First-principles data

Hf3B4 (Immm, no. 71) | r2SCAN | ρ_calc: 11.83 g cm⁻³ | average nearest-neighbor distance: 2.124 Å | unit cell dimension a: 3.179 Å | b lattice parameter: 3.495 Å | unit-cell parameter c: 14.62 Å | average distance from the Hf site to the atoms in its nearest-neighbour shell: 2.536 Å
ordered LaRh2Ga1.5Al0.5 (P-4m2, no. 115) | r2SCAN | V/N: 18.8 A^3/atom
RhCa2N2 (I4/mmm, no. 139) | r2SCAN | ρλ along the worst axis: 38.0 ×10⁻¹⁶ Ω m²
V4MnGa (P4/mmm) | r2SCAN | avg. Im ε_inter for λ from 800 to 2500 nm: 34
amorphous Ge23Te48Se29 | r2SCAN+rVV10 (remark: a learned potential made the glass; this method failed its lab check; its conductivities tend to be low) | κ_AF(100 K): 0.115 W/(m·K) | κ_AF(150 K): 0.120 W/(m·K) | κ_AF(200 K): 0.122 W/(m·K) | κ_AF(250 K): 0.123 W/(m·K) | κ_AF(400 K): 0.124 W/(m·K) | κ_AF(500 K): 0.124 W/(m·K)
m-HfO2, niobium–magnesium defect pair (Nb(Hf)–Mg(Hf)) | HSE06 | metastable acceptor level (0/−1) above E_v: 0.82 eV | metastable acceptor level (0/−1) below E_c: 4.86 eV
Zn3LaN3 (P6_3/mmc, no. 194) | r2SCAN (remark: without LO-TO splitting) | maximum zone-center phonon frequency (no LO-TO splitting): 663 cm⁻¹
TiMnRh4Zn2 (P4/mmm) | r2SCAN | magnitude of e²qQ/h at the Mn site: 2.28 MHz | frequency of the uppermost Mn NQR line: 0.674 MHz | EFG V_zz (Rh): -2.28 ×10²¹ V/m² | asymmetry parameter of the electric field gradient at Rh: 0.76
In2AuPt (P-3m1, no. 164) | r2SCAN | elastic tensor component C11: 115 GPa | elastic tensor component C12: 99.3 GPa | elastic tensor component C13: 70.2 GPa | elastic tensor component C33: 246 GPa | elastic tensor component C44: 33.6 GPa | elastic tensor component C14: 4.2 GPa
Ca3MgO4 (Cmmm), Al on Mg's site | r2SCAN with HSE06 band edges | number of unpaired electrons in the +1 charge state: 0.00 | number of unpaired electrons in the 0 charge state: 1 | number of unpaired electrons in the -1 charge state: 0.00
C6H6ClCuNO3 (P-1, no. 2) | r2SCAN+rVV10 | shortest H–O bond length: 0.98 Å | shortest H–C bond length: 1.08 Å | shortest C–O bond length: 1.24 Å | shortest N–C bond length: 1.34 Å | minimum C–C interatomic distance: 1.38 Å | shortest Cu–O bond length: 1.92 Å
Ta2Ti4C3P3 (C2/c, no. 15) | r2SCAN | shortest Ti–C bond length: 2.17 Å | shortest Ta–C bond length: 2.18 Å | shortest Ti–P bond length: 2.49 Å
W4Gd2O15 (P-1, no. 2) | HSE06 | calculated band gap: 5.17 eV
NbBa3F10 (Cmcm, no. 63) | r2SCAN | hull distance: 0.0 meV atom⁻¹ | energy of cohesion: 5.47 eV per atom | ρ_calc: 5.26 g cm⁻³
Ru3Pa2Si (R-3m, no. 166) | r2SCAN | V/N: 17.1 A^3/atom
Nb2VN3 (P63/mmc) | r2SCAN | bulk modulus: 313 GPa
InRuNiSc (Pmmm, no. 47) | r2SCAN | EFG V_zz (In): -8.71 ×10²¹ V/m² | asymmetry parameter of the electric field gradient at In: 0.33 | magnitude of e²qQ/h at the In site: 162 MHz | frequency of the uppermost In NQR line: 26.8 MHz
H interstitial at the PtSi/Si interface with PtSi(001) ∥ Si(001), 0.84×10¹⁴ cm⁻² | r2SCAN (remark: another sort of site lies lower; an idealized interface; this method failed its lab check) | segregation energy relative to bulk silicon: -1.54 eV | ΔE_seg (PtSi bulk → interface): -1.44 eV | relative solute energy in bulk PtSi (solute in bulk Si taken as zero): -0.09 eV
NbFeO4 (C2/m, no. 12) | r2SCAN+U | shear modulus G: 61.4 GPa | elastic modulus: 165 GPa | transverse contraction ratio: 0.34 | ρ_calc: 4.60 g cm⁻³ | modulus of hydrostatic compression: 177 GPa | Ranganathan–Ostoja-Starzewski anisotropy index: 0.62
NiTiC (P-62m, no. 189) | r2SCAN | density of electronic states at ε_F: 0.23 per eV per atom
Cu4Sc3 (I4/mmm, no. 139), biaxial ε_∥ = +1.6%, (001) plane | r2SCAN | unit cell dimension a: 3.345 Å | unit-cell parameter c: 20.64 Å | ρ_calc: 5.593 g cm⁻³ | average nearest-neighbor distance: 2.685 Å | shortest Sc nearest-neighbour distance: 2.680 Å | first-shell Sc bond distance (max.): 2.751 Å
rhombohedral LaCuO2(01-12)/monoclinic Ga2O3(100) heterojunction | r2SCAN+rVV10 with HSE06 band edges | barrier height for holes going from LaCuO2 to Ga2O3: 1.68 eV | barrier height for electrons going from Ga2O3 to LaCuO2: 1.33 eV
Cr2Cu5Ga3 (P21/m) | r2SCAN | ρ_calc: 8.07 g cm⁻³ | formation energy ΔE_cp relative to the most competing phases: 20 meV atom⁻¹ | energy of cohesion: 3.58 eV per atom
Ca5Te3O14 (Cmce) | HSE06 | electronic dielectric constant: 3.41 | n: 1.85 | optical birefringence: 0.029 | reflectance in the transparent region below the gap: 0.088 | α_el: 30.2 Å³ per formula unit
ZrTaCo4 (F-43m), Al substituting for Co, 1 in 16 | MACE-MPA-0 (machine-learned potential) | substitution energy E_sub: -0.67 eV
Pd4SrB (P6/mmm, no. 191) | r2SCAN | ρ_calc: 8.71 g cm⁻³ | formation energy ΔE_cp relative to the most competing phases: 7 meV atom⁻¹ | energy of cohesion: 4.61 eV per atom | density of states at the Fermi energy: 0.30 per eV per atom
ordered Mg0.25Cd0.75Se (P-43m, no. 215), lithium-on-cadmium substitution | r2SCAN+rVV10 with HSE06 band edges (remark: further charges may be stable) | spectral width of the emission at T = 300 K (e⁻ capture, initial q = 0): 0.43 eV
Ti2CrMn5B2 (P4/mbm) | r2SCAN | Fermi-level DOS projected onto Ti 3d orbitals (per eV per Ti atom): 0.58 | Fermi-level DOS projected onto Cr 3d orbitals (per eV per Cr atom): 0.33 | Fermi-level DOS projected onto Mn 3d orbitals (per eV per Mn atom): 0.59 | Fermi-level DOS projected onto B 2p orbitals (per eV per B atom): 0.075
FrNiC2O6 (R-3, no. 148) | r2SCAN+U | transport spin polarization P_t: 100 %
ZrOTe (P4/nmm, no. 129), aluminum-on-zirconium substitution | DD-RSH-CAM | transition level (+1/−1) above E_v: 0.39 eV | transition level (+1/−1) below E_c: 0.91 eV
Zn3CaRb4F12 (Im-3m, no. 229) | r2SCAN | m_e*: 0.51 m_0
CuCaSrO3 (C2/m, no. 12) | r2SCAN | elastic tensor component C44: 49.2 GPa | elastic tensor component C55: 55.7 GPa | elastic tensor component C66: 89.4 GPa | elastic tensor component C15: 22.7 GPa | elastic tensor component C25: 14.6 GPa | elastic tensor component C35: -5.0 GPa